Simulation summary

Calculations on TaCo2Rh [P4/mmm] with r2SCAN+SOC yield a magnetic anisotropy constant of 2.72 MJ/m³, a magnetic anisotropy energy of 0.44 meV per magnetic atom, a magnetic anisotropy field of 17 T, a magnetic hardness parameter of 4.55, a bound on the energy product of 33 kJ/m³ and a spin magnetisation of 0.41 T. With r2SCAN+SOC, we obtain for PtFe2CrN [P4/mmm] a magnetic anisotropy constant of 6.53 MJ/m³, a magnetic anisotropy energy of 0.80 meV per magnetic atom, a magnetic anisotropy field of 26 T, a magnetic hardness parameter of 4.55, a bound on the energy product of 79 kJ/m³ and a spin magnetisation of 0.63 T. With r2SCAN+SOC, we obtain for AgPt2V [P4/mmm] a magnetic anisotropy constant of 1.55 MJ/m³ and a magnetic anisotropy energy of 0.59 meV per magnetic atom. With r2SCAN+SOC, we obtain for SnMnCu2TeSe3 [Cm] a magnetic anisotropy constant of 0.12 MJ/m³ and a magnetic anisotropy energy of 0.14 meV per magnetic atom. Calculations on SrMnAsF [P4/nmm] with r2SCAN+SOC yield a magnetic anisotropy constant of 0.40 MJ/m³ and a magnetic anisotropy energy of 0.19 meV per magnetic atom. Calculations on MnLi2F5 [C2/c] with r2SCAN+SOC yield a magnetic anisotropy constant of 0.78 MJ/m³ and a magnetic anisotropy energy of 0.41 meV per magnetic atom. With r2SCAN+SOC, we obtain for Ti2CoPt9 [P4/mmm] a magnetic anisotropy constant of 0.63 MJ/m³ and a magnetic anisotropy energy of 0.71 meV per magnetic atom. With r2SCAN+SOC, we obtain for Co10Fe4CrGe5 [R-3m] a magnetic anisotropy constant of 0.037 MJ/m³, a magnetic anisotropy energy of 0.0036 meV per magnetic atom, a magnetic anisotropy field of 0.066 T, a magnetic hardness parameter of 0.15, a bound on the energy product of 70 kJ/m³ and a spin magnetisation of 1.41 T.